BSeS (space group P-1)
functional: r²SCAN+rVV10
modulus of elasticity in shear: 10.7 GPa
Young's modulus E: 26.1 GPa
Poisson's ratio ν: 0.22
density: 2.99 g/cm3
inverse volume compressibility: 11.4 GPa
AU: 7.0

V3 Zn1 (space group Cmmm, #65)
functional: r²SCAN
modulus of elasticity in shear: 47.4 GPa
Young's modulus E: 126 GPa
Poisson's ratio ν: 0.33
density: 6.77 g/cm3

Al1 S7 Ti1 Y3 (space group P63, #173)
functional: r²SCAN
modulus of elasticity in shear: 37.8 GPa
Young's modulus E: 95.0 GPa
Poisson's ratio ν: 0.26
density: 3.77 g/cm3
inverse volume compressibility: 65.0 GPa
AU: 0.10

Ge2 Rh2 Y1 (space group I4/mmm, #139)
functional: r²SCAN
modulus of elasticity in shear: 71.6 GPa
Young's modulus E: 184 GPa
Poisson's ratio ν: 0.29
density: 8.40 g/cm3
inverse volume compressibility: 145 GPa
AU: 0.17

DyCo(CN)6·4H2O (space group Cmcm, #63)
functional: r²SCAN+rVV10
modulus of elasticity in shear: 15.5 GPa
Young's modulus E: 41.6 GPa
Poisson's ratio ν: 0.34
density: 2.48 g/cm3
inverse volume compressibility: 42.7 GPa
AU: 0.51

Ca3 Ge2 P4 (space group P21/c, #14)
functional: r²SCAN
modulus of elasticity in shear: 41.7 GPa
Young's modulus E: 101 GPa
Poisson's ratio ν: 0.21
density: 3.17 g/cm3
inverse volume compressibility: 57.9 GPa
AU: 0.23

Ba1 Ni1 P2 Ru1 (space group I-4m2, #119)
functional: r²SCAN
modulus of elasticity in shear: 44.7 GPa
Young's modulus E: 114 GPa
Poisson's ratio ν: 0.28
density: 6.26 g/cm3
inverse volume compressibility: 86.1 GPa
AU: 0.23

MgTa3B8 (space group P6/mmm)
functional: r²SCAN
modulus of elasticity in shear: 203 GPa
Young's modulus E: 479 GPa
Poisson's ratio ν: 0.18
density: 9.78 g/cm3
inverse volume compressibility: 248 GPa
AU: 0.29

O4 P1 Tb1 (space group P21/c, #14)
functional: r²SCAN
modulus of elasticity in shear: 68.6 GPa
Young's modulus E: 177 GPa
Poisson's ratio ν: 0.29
density: 6.16 g/cm3
inverse volume compressibility: 138 GPa
AU: 0.32

Yb5Cu2Cd (space group I4/mcm)
functional: r²SCAN
modulus of elasticity in shear: 17.9 GPa
Young's modulus E: 46.6 GPa
Poisson's ratio ν: 0.30
density: 8.87 g/cm3
inverse volume compressibility: 38.4 GPa
AU: 0.36

C16H8Cl2N2O2S2 (space group P-1, #2)
functional: r²SCAN+rVV10
modulus of elasticity in shear: 8.9 GPa
Young's modulus E: 22.8 GPa
Poisson's ratio ν: 0.28
density: 1.83 g/cm3
inverse volume compressibility: 14.4 GPa
AU: 9.3

Ba1 Cu2 S4 Sn1 (space group C2, #5)
functional: r²SCAN
modulus of elasticity in shear: 18.5 GPa
Young's modulus E: 48.1 GPa
Poisson's ratio ν: 0.30
density: 4.39 g/cm3
inverse volume compressibility: 36.3 GPa
AU: 0.81
lab value: Ba1 Cu2 S4 Sn1 (trigonal, P31): density = 4.616 g/cm³ (X-ray density from lattice parameters)

As1 Co1 O6 Pt1 (space group P312, #149)
functional: r²SCAN+U
modulus of elasticity in shear: 147 GPa
Young's modulus E: 370 GPa

As2 Ca1 Cr1 Ni1 (space group I-4m2, #119)
functional: r²SCAN
modulus of elasticity in shear: 24.0 GPa
Young's modulus E: 64.7 GPa
Poisson's ratio ν: 0.35
density: 5.47 g/cm3
inverse volume compressibility: 67.9 GPa
AU: 3.1

Bi3 Sc5 (space group Pnma, #62)
functional: r²SCAN
modulus of elasticity in shear: 36.0 GPa
Young's modulus E: 91.9 GPa
Poisson's ratio ν: 0.28
density: 7.16 g/cm3
inverse volume compressibility: 68.5 GPa
AU: 0.02

La1 Mg5 Pd2 (space group Immm, #71)
functional: r²SCAN
modulus of elasticity in shear: 20.9 GPa
Young's modulus E: 56.0 GPa
Poisson's ratio ν: 0.34
density: 4.45 g/cm3
inverse volume compressibility: 57.1 GPa
AU: 0.88